formula  symmetry  system  method  remark  highest zone-center phonon [cm⁻¹]
BaCF  C2/m, monoclinic  (001) plane strained biaxially by +2.4%, remaining dimensions unchanged  DFT-PBEsol  without LO-TO splitting  1855
Cu2ZnVS4  I-4, tetragonal  -  PET-OMat-S (machine-learned potential)  without LO-TO splitting  393